We ran PBE+D3(BJ) on an isolated sheet of tetragonal barium tetrafluorostannate (1L) and found that its surface EA is 1.41 eV.